Compound	Symmetry	Functional	Remark	Result
Cu₃NbSeS₃	R3m	r2SCAN+SOC	-	intrinsic S at T = 900 K (DOS scattering model) 216 μV K⁻¹
Ca₂ZnAsN	P2₁/m	r2SCAN+SOC	The undoped crystal's own electrons and holes change the coefficient by 10 μV/K or more up to 10¹⁸ per cm³ at 900 K, and the second set's often at heavier doping and lower temperature too. Those values hang on the gap, and on giving electrons and holes the same relaxation time. r2SCAN usually makes a gap too narrow. HSE06 gives these bands a gap of 1.45 eV	intrinsic S at T = 600 K (DOS scattering model) 844 μV K⁻¹; intrinsic S at T = 900 K (DOS scattering model) 573 μV K⁻¹